Simulation summary

Compound & Symmetry & Method & Result \\
\hline
KAlS2 & P-4m2, tetragonal & HSE & unit cell volume (4 atoms) 104.4 Å³; volume per atom 26.11 Å³ \\
NaLiUF8 & I-4, tetragonal & r2SCAN+U & unit cell volume (Z = 2) 289.7 Å³; volume per atom 13.17 Å³ \\
CuZnAs & P63mc, hexagonal & DFT-LDA & unit cell volume (Z = 2) 101.4 Å³ \\
Ga3As2Sb & I-4m2, tetragonal & PBE+D3 & unit cell volume 302.6 Å³; number of formula units Z 2 \\